| crystal | symmetry | functional | result |
|---|---|---|---|
| Zr-Ti-Fe compound ZrTi$_3$Fe$_2$ | P4/mmm | DFT (r2SCAN) | partial DOS of Zr 4d states at E$_F$ per eV and Zr atom 1.29; partial DOS of Ti 3d states at E$_F$ per eV and Ti atom 0.81; partial DOS of Fe 3d states at E$_F$ per eV and Fe atom 0.47 |
| Cu11Al9 | P2/m | DFT (r2SCAN) | partial DOS of Cu 3d states at E$_F$ per eV and Cu atom 0.068; partial DOS of Al 3p states at E$_F$ per eV and Al atom 0.26 |
| Sr-Ca-Pd compound Sr$_3$CaPd$_8$ | R3m | DFT (r2SCAN) | partial DOS of Sr 4d states at E$_F$ per eV and Sr atom 0.21; partial DOS of Ca 3d states at E$_F$ per eV and Ca atom 0.12; partial DOS of Pd 4d states at E$_F$ per eV and Pd atom 0.28 |
| Ti-Pd-In compound Ti$_4$PdIn | P4/mmm | DFT (r2SCAN) | partial DOS of Ti 3d states at E$_F$ per eV and Ti atom 0.69; partial DOS of Pd 4d states at E$_F$ per eV and Pd atom 0.20; partial DOS of In 5s states at E$_F$ per eV and In atom 0.011; partial DOS of In 5p states at E$_F$ per eV and In atom 0.23 |
| Y-Mg-Ru compound Y$_3$MgRu$_2$ | P4/mmm | DFT (r2SCAN) | partial DOS of Y 4d states at E$_F$ per eV and Y atom 0.55; partial DOS of Ru 4d states at E$_F$ per eV and Ru atom 0.38 |
| Y5GaS5 | C2/m | DFT (r2SCAN) | partial DOS of Y 4d states at E$_F$ per eV and Y atom 0.15; partial DOS of Ga 4s states at E$_F$ per eV and Ga atom 0.001; partial DOS of Ga 4p states at E$_F$ per eV and Ga atom 0.44; partial DOS of S 3p states at E$_F$ per eV and S atom 0.032 |
| Cs2LiMnBr6 | P-3m1 | r2SCAN+U+rVV10 | partial DOS of Mn 3d states at E$_F$ per eV and Mn atom 0.55; partial DOS of Br 4p states at E$_F$ per eV and Br atom 0.33 |
| PtAuSn4 | P4/mmm | DFT (r2SCAN) | partial DOS of Pt 5d states at E$_F$ per eV and Pt atom 0.24; partial DOS of Au 5d states at E$_F$ per eV and Au atom 0.11; partial DOS of Sn 5s states at E$_F$ per eV and Sn atom 0.13; partial DOS of Sn 5p states at E$_F$ per eV and Sn atom 0.33 |
| Zr-Mn-Ni compound ZrMn$_3$Ni$_{12}$ | P4/mmm | DFT (r2SCAN) | partial DOS of Zr 4d states at E$_F$ per eV and Zr atom 0.25; partial DOS of Mn 3d states at E$_F$ per eV and Mn atom 0.18; partial DOS of Ni 3d states at E$_F$ per eV and Ni atom 0.41 |
| Sr2PdPt4Si3 | P-4m2 | DFT (r2SCAN) | partial DOS of Sr 4d states at E$_F$ per eV and Sr atom 0.35; partial DOS of Pd 4d states at E$_F$ per eV and Pd atom 0.48; partial DOS of Pt 5d states at E$_F$ per eV and Pt atom 0.36; partial DOS of Si 3p states at E$_F$ per eV and Si atom 0.51 |
| Sc-Pd-In compound ScPd$_5$In$_4$ | P4/mmm | DFT (r2SCAN) | partial DOS of Sc 3d states at E$_F$ per eV and Sc atom 0.53; partial DOS of Pd 4d states at E$_F$ per eV and Pd atom 0.20; partial DOS of In 5s states at E$_F$ per eV and In atom 0.089; partial DOS of In 5p states at E$_F$ per eV and In atom 0.31 |
| Y-Sc-Al compound YScAl$_2$ | Fm-3m | DFT (r2SCAN) | partial DOS of Y 4d states at E$_F$ per eV and Y atom 0.36; partial DOS of Sc 3d states at E$_F$ per eV and Sc atom 0.49; partial DOS of Al 3p states at E$_F$ per eV and Al atom 0.12 |
| europium aluminum germanide (EuAl$_2$Ge$_2$) | P-3m1 | DFT (r2SCAN) | partial DOS of Eu 5d states at E$_F$ per eV and Eu atom 0.18; partial DOS of Eu 4f states at E$_F$ per eV and Eu atom 0.72; partial DOS of Al 3p states at E$_F$ per eV and Al atom 0.057; partial DOS of Ge 4s states at E$_F$ per eV and Ge atom 0.013; partial DOS of Ge 4p states at E$_F$ per eV and Ge atom 0.093 |
| yttrium rhodium copper silicide (Y$_2$Rh$_2$CuSi$_3$) | Amm2 | DFT (r2SCAN) | partial DOS of Y 4d states at E$_F$ per eV and Y atom 0.72; partial DOS of Rh 4d states at E$_F$ per eV and Rh atom 0.22; partial DOS of Cu 3d states at E$_F$ per eV and Cu atom 0.090; partial DOS of Si 3p states at E$_F$ per eV and Si atom 0.19 |
| Ti-Ta compound Ti$_4$Ta$_3$ | P2$_1$/m | DFT (r2SCAN) | partial DOS of Ti 3d states at E$_F$ per eV and Ti atom 1.12; partial DOS of Ta 5d states at E$_F$ per eV and Ta atom 0.83 |
| ErFe6Sn6 | Cmcm, No. 63 | DFT (r2SCAN) | partial DOS of Er 5d states at E$_F$ per eV and Er atom 0.60; partial DOS of Fe 3d states at E$_F$ per eV and Fe atom 0.50; partial DOS of Sn 5s states at E$_F$ per eV and Sn atom 0.035; partial DOS of Sn 5p states at E$_F$ per eV and Sn atom 0.16 |
| CaRhAuSi2 | I-4m2 | DFT (r2SCAN) | partial DOS of Ca 3d states at E$_F$ per eV and Ca atom 0.39; partial DOS of Rh 4d states at E$_F$ per eV and Rh atom 1.00; partial DOS of Au 5d states at E$_F$ per eV and Au atom 0.21; partial DOS of Si 3p states at E$_F$ per eV and Si atom 0.45 |
| Sr-Au-In-Al compound Sr$_2$Au$_3$InAl$_4$ | P-4m2 | DFT (r2SCAN) | partial DOS of Sr 4d states at E$_F$ per eV and Sr atom 0.53; partial DOS of Au 5d states at E$_F$ per eV and Au atom 0.089; partial DOS of In 5s states at E$_F$ per eV and In atom 0.043; partial DOS of In 5p states at E$_F$ per eV and In atom 0.27; partial DOS of Al 3p states at E$_F$ per eV and Al atom 0.48 |
| La4Zn2O | I4/mmm | DFT (r2SCAN) | partial DOS of La 5d states at E$_F$ per eV and La atom 0.49; partial DOS of La 4f states at E$_F$ per eV and La atom 0.077; partial DOS of Zn 3d states at E$_F$ per eV and Zn atom 0.007; partial DOS of O 2p states at E$_F$ per eV and O atom 0.012 |
| TaNbSi2As2 | P4mm | DFT (r2SCAN) | partial DOS of Ta 5d states at E$_F$ per eV and Ta atom 0.35; partial DOS of Nb 4d states at E$_F$ per eV and Nb atom 0.42; partial DOS of Si 3p states at E$_F$ per eV and Si atom 0.054; partial DOS of As 4s states at E$_F$ per eV and As atom 0.022; partial DOS of As 4p states at E$_F$ per eV and As atom 0.14 |
| strontium silver antimonide (SrAg$_2$Sb$_2$) | I4/mmm | r2SCAN+rVV10 | partial DOS of Sr 4d states at E$_F$ per eV and Sr atom 0.39; partial DOS of Ag 4d states at E$_F$ per eV and Ag atom 0.063; partial DOS of Sb 5s states at E$_F$ per eV and Sb atom 0.075; partial DOS of Sb 5p states at E$_F$ per eV and Sb atom 0.60 |
| calcium iron silver phosphide (CaFeAgP) | P4/nmm | DFT (r2SCAN) | partial DOS of Ca 3d states at E$_F$ per eV and Ca atom 0.33; partial DOS of Fe 3d states at E$_F$ per eV and Fe atom 0.68; partial DOS of Ag 4d states at E$_F$ per eV and Ag atom 0.026; partial DOS of P 3p states at E$_F$ per eV and P atom 0.12 |
| Hf-Zr-Al compound HfZr$_{12}$Al$_3$ | P4/mmm | DFT (r2SCAN) | partial DOS of Hf 5d states at E$_F$ per eV and Hf atom 1.03; partial DOS of Zr 4d states at E$_F$ per eV and Zr atom 0.99; partial DOS of Al 3p states at E$_F$ per eV and Al atom 0.31 |
| GeNb$_2$Se$_6$ | C2/m | r2SCAN+rVV10 | partial DOS of Ge 4s states at E$_F$ per eV and Ge atom 0.28; partial DOS of Ge 4p states at E$_F$ per eV and Ge atom 0.31; partial DOS of Nb 4d states at E$_F$ per eV and Nb atom 0.41; partial DOS of Se 4p states at E$_F$ per eV and Se atom 0.30 |
| Sr-Zn-Bi compound Sr$_8$ZnBi$_5$ | I-4 | r2SCAN+rVV10 | partial DOS of Sr 4d states at E$_F$ per eV and Sr atom 0.12; partial DOS of Zn 3d states at E$_F$ per eV and Zn atom 0.00; partial DOS of Bi 6s states at E$_F$ per eV and Bi atom 0.006; partial DOS of Bi 6p states at E$_F$ per eV and Bi atom 0.054 |
| Sb$_4$S$_3$ | R-3m | r2SCAN+rVV10 | partial DOS of Sb 5s states at E$_F$ per eV and Sb atom 0.012; partial DOS of Sb 5p states at E$_F$ per eV and Sb atom 0.11; partial DOS of S 3p states at E$_F$ per eV and S atom 0.017 |
| Pd3Tl2Se2 | R-3m | DFT (r2SCAN) | partial DOS of Pd 4d states at E$_F$ per eV and Pd atom 0.48; partial DOS of Tl 6s states at E$_F$ per eV and Tl atom 0.25; partial DOS of Tl 6p states at E$_F$ per eV and Tl atom 0.16; partial DOS of Se 4p states at E$_F$ per eV and Se atom 0.55 |
| cesium chromium fluoride (CsCr$_3$F$_9$) | P6/mmm | r2SCAN+U | partial DOS of Cr 3d states at E$_F$ per eV and Cr atom 0.35; partial DOS of F 2p states at E$_F$ per eV and F atom 0.016 |
| Mg-Ag-Zn compound MgAg$_3$Zn$_2$ | P4/mmm | DFT (r2SCAN) | partial DOS of Ag 4d states at E$_F$ per eV and Ag atom 0.031; partial DOS of Zn 3d states at E$_F$ per eV and Zn atom 0.004 |
| Ba-Zn-Sn compound Ba$_3$Zn$_2$Sn$_3$ | Cmcm | DFT (r2SCAN) | partial DOS of Ba 5d states at E$_F$ per eV and Ba atom 0.031; partial DOS of Zn 3d states at E$_F$ per eV and Zn atom 0.00; partial DOS of Sn 5s states at E$_F$ per eV and Sn atom 0.004; partial DOS of Sn 5p states at E$_F$ per eV and Sn atom 0.027 |
| Sr-Pt-Al compound SrPt$_3$Al$_9$ | R32 | DFT (r2SCAN) | partial DOS of Sr 4d states at E$_F$ per eV and Sr atom 0.44; partial DOS of Pt 5d states at E$_F$ per eV and Pt atom 0.10; partial DOS of Al 3p states at E$_F$ per eV and Al atom 0.19 |
| Y2PdPt3Ga4 | P-4m2 | DFT (r2SCAN) | partial DOS of Y 4d states at E$_F$ per eV and Y atom 0.77; partial DOS of Pd 4d states at E$_F$ per eV and Pd atom 0.31; partial DOS of Pt 5d states at E$_F$ per eV and Pt atom 0.27; partial DOS of Ga 4s states at E$_F$ per eV and Ga atom 0.032; partial DOS of Ga 4p states at E$_F$ per eV and Ga atom 0.48 |